Computed values

Au2HfO5 in P2_1/c, #14 | PET-MAD, harmonic, at constant volume, on a structure that the potential relaxed and DFT didn't | constant-volume heat capacity C_V at 298 K (MLIP, harmonic approximation): 152.0 J/(mol K)
DyTiSbO6 in P312 | a learned potential, harmonic, at constant volume, without any electrons' part, on a structure that the potential relaxed and DFT didn't | constant-volume heat capacity C_V at 298 K (MLIP, harmonic approximation): 165.6 J/(mol K)
LiNbO3-type MgO3Sn | a learned potential, harmonic, at constant volume, without any electrons' part, on a structure that the potential relaxed and DFT didn't | constant-volume heat capacity C_V at 298 K (MLIP, harmonic approximation): 91.0 J/(mol K)
LuMoGe in Pnma | PET-MAD, harmonic, at constant volume, on a structure that the potential relaxed and DFT didn't | constant-volume heat capacity C_V at 298 K (MLIP, harmonic approximation): 71.1 J/(mol K)